Computed values

V4NiZn (space group P4/mmm) / PBEsol / unit cell volume (6 atoms): 75.18 Å³ / volume per atom: 12.53 Å³
MoTiC2 (space group R-3m) / PBEsol / unit cell volume (hexagonal axes): 119.7 Å³ / number of formula units Z: 3
Ba5In3HfTa3O18 (space group P3m1, trigonal) / r2SCAN / unit cell volume (30 atoms): 445.2 Å³
PbHOBr (space group P6_3mc, hexagonal) / PBEsol / unit cell volume (Z = 2): 157.3 Å³ / volume per atom: 19.66 Å³
Fr2MnI5Cl (space group I4mm, tetragonal) / PBEsol / unit cell volume: 703.2 Å³ / number of atoms in the cell: 18
CaSnS2 (space group P4/mmm, tetragonal) / r²SCAN+rVV10 / unit cell volume: 94.18 Å³ / number of atoms in the cell: 4
GdTaO4 (space group P2/c) / HSE06 / unit cell volume: 151.9 Å³ / number of formula units Z: 2
Mn6FeAlSi2 (space group Cmcm) / r2SCAN / unit cell volume (80 atoms): 1036 Å³
TaOBr2I (space group C2/m, monoclinic) / rev-vdW-DF2 / unit cell volume (20 atoms): 552.8 Å³ / volume per atom: 27.64 Å³
In3GaP3As (space group Pmm2, orthorhombic) / PW91 / unit cell volume: 204.9 Å³ / number of atoms in the cell: 8
SnSiGe2 (space group P-4m2, tetragonal) / r2SCAN / unit cell volume: 198.5 Å³ / number of formula units Z: 2 / volume per atom: 24.81 Å³
SrSnTeO6 (space group P312) / HSE06 / unit cell volume: 131.3 Å³ / number of atoms in the cell: 9
Au3Al2GaTe6 (space group Cm) / PBE / unit cell volume (24 atoms): 787.2 Å³
HfCo2Ag (space group P4/mmm, tetragonal) / BEEF-vdW / unit cell volume: 58.32 Å³ / number of atoms in the cell: 4
Pt2Ni3 (space group I4/mmm, tetragonal) / PBEsol / unit cell volume: 123.8 Å³ / number of formula units Z: 2
Nb3Mo13 (space group Amm2, orthorhombic) / HSE06 / unit cell volume (Z = 2): 505.2 Å³ / volume per atom: 15.79 Å³
Mn2Al (space group I4/mmm, tetragonal) / r2SCAN / unit cell volume (Z = 2): 81.06 Å³
Mg3CdHf4Pt6 (space group Pm, monoclinic) / r2SCAN / unit cell volume: 261.6 Å³ / number of atoms in the cell: 14
ZrNbSi2 (space group Pmc2_1, orthorhombic) / PET-OMAD-S (machine-learned potential) / unit cell volume: 129.1 Å³ / number of atoms in the cell: 8
ZrPd2RuSi4 (space group Pm) / r2SCAN / unit cell volume: 125.3 Å³ / number of formula units Z: 1
TaMoS2Te2 (space group P-6m2, hexagonal) / LDA / unit cell volume (6 atoms): 125.0 Å³ / volume per atom: 20.84 Å³
BaSi2 (space group P4332) / r2SCAN / unit cell volume (12 atoms): 306.2 Å³
Ba5Ni (space group Cm, monoclinic) / r2SCAN / unit cell volume: 636.5 Å³ / number of atoms in the cell: 12
MgZnPb6S8 (space group P-1, triclinic) / PET-OMAD-S (machine-learned potential) / unit cell volume (16 atoms): 374.9 Å³
Y3Ru2ZnN (space group Fd-3m, cubic) / r2SCAN / unit cell volume: 2008 Å³ / number of formula units Z: 16 / volume per atom: 17.93 Å³
Cs2Ga2Br3Cl3 (space group Fmm2) / revTPSS / unit cell volume: 1268 Å³ / number of formula units Z: 4 / volume per atom: 31.71 Å³
CuAgAl2Te4 (space group I-4, tetragonal) / r2SCAN / unit cell volume: 463.7 Å³ / number of atoms in the cell: 16
MgSnSe3 (space group R-3, rhombohedral) / PBEsol+SOC / unit cell volume (hexagonal axes): 729.5 Å³ / number of formula units Z: 6
Sr3ZnO4 (space group Pm-3m) / rigid-ion Morse (force field) / unit cell volume: 125.2 Å³ / number of atoms in the cell: 8
Pb2Ge3C (space group Cm, monoclinic) / PBEsol / unit cell volume (Z = 2): 285.4 Å³ / volume per atom: 23.78 Å³
RhTe2 (space group R-3m, rhombohedral) / vdW-DF-cx / unit cell volume (hexagonal axes): 223.7 Å³ / number of atoms in the cell: 9
Ca3AuGa3Sn2 (space group P-62m) / r2SCAN / unit cell volume (9 atoms): 209.1 Å³ / volume per atom: 23.23 Å³